DFT results

Cu2CdSiS4 (Pmn21); r2SCAN+rVV10; cell volume V 302.1 Å³; number of atoms in the cell 16
hexagonal WMoS4 (P-6m2); rev-vdW-DF2; cell volume V 107.5 Å³; number of formula units Z 1
trigonal W2Ta2CN3 (P3m1); DFT-PBEsol; cell volume V (8 atoms) 83.48 Å³
cubic AgCu5 (F-43m); r2SCAN+SOC; cell volume V 308.3 Å³; number of atoms in the cell 24
C49 ZrSi2; hybrid DFT (HSE06); cell volume V 198.2 Å³; number of atoms in the cell 12
orthorhombic Ag2BaP4 (Fddd); DFT (r2SCAN); cell volume V (Z = 8) 1343 Å³
cubic InNb3 (Pm-3n); DFT (r2SCAN); cell volume V (Z = 2) 149.5 Å³
CsRbO (Pnma); r2SCAN+rVV10; cell volume V 302.2 Å³; number of atoms in the cell 12
tetragonal AuCsI2 (I-42m); r2SCAN+rVV10; cell volume V 688.5 Å³; number of atoms in the cell 16
rhombohedral Sn3S2Se4 (R3); PET-OMat-S+D3(BJ) (machine-learned potential); cell volume V (hexagonal axes, Z = 3) 667.9 Å³; volume per atom 24.74 Å³
hexagonal Ga3Pd2Ca (P6/mmm); DFT (r2SCAN); cell volume V 106.4 Å³; number of atoms in the cell 6
Ag4Ni3O8 (C2/m); r2SCAN+U+rVV10; cell volume V (30 atoms) 342.6 Å³; volume per atom 11.42 Å³
tetragonal Ga3CuP2Se2 (P-4m2); PET-OMAD-S (machine-learned potential); cell volume V (Z = 1) 166.0 Å³
hexagonal ZrSiC2 (P63mc); DFT-PBEsol; cell volume V 105.1 Å³; number of atoms in the cell 8
cubic Al4SbP3 (P-43m); DFT-PBE; cell volume V 183.4 Å³; number of formula units Z 1
Ca3Te2 (R-3m); r2SCAN+rVV10; cell volume V (hexagonal axes) 538.2 Å³; number of formula units Z 3; volume per atom 35.88 Å³
monoclinic Cu8NiCo (P2/m); SevenNet-l3i5 (machine-learned potential); cell volume V (Z = 1) 115.9 Å³; volume per atom 11.59 Å³
trigonal TaHfAlO6 (P-31c); DFT-PBE; cell volume V 197.3 Å³; number of formula units Z 2; volume per atom 10.96 Å³
C12H8Cl3NO2S (P-1); r2SCAN+rVV10; cell volume V (Z = 2) 638.8 Å³; volume per atom 11.83 Å³
tetragonal SnCuO2 (P4mm); PBE+D3(BJ); cell volume V (4 atoms) 61.22 Å³
Y2TeS (R3m); DFT (r2SCAN); cell volume V (hexagonal axes) 300.0 Å³; number of formula units Z 3; volume per atom 25.00 Å³
ScLaO3 (R3c); vdW-DF-C09 (remark: doubtful); cell volume V (hexagonal axes) 392.6 Å³; number of formula units Z 6
rhombohedral AlAgS2 (R-3m); MACE-MPA-0 (machine-learned potential); cell volume V (hexagonal axes, 12 atoms) 241.6 Å³; volume per atom 20.13 Å³
RbLiBi2O6 (R32); SevenNet-0+D3(BJ) (machine-learned potential); cell volume V (hexagonal axes) 430.1 Å³; number of formula units Z 3; volume per atom 14.34 Å³